Calculated properties

According to MACE-MPA-0 (machine-learned potential), rocksalt yttrium(III) nitride has a volume of the unit cell (Z = 4) of 118.8 Å³.
At the r2SCAN+D3(BJ)-ATM level, rhombohedral In₅Ga₂P₅As₂ (#160) shows a cell volume (hexagonal axes, 42 atoms) of 1035 Å³.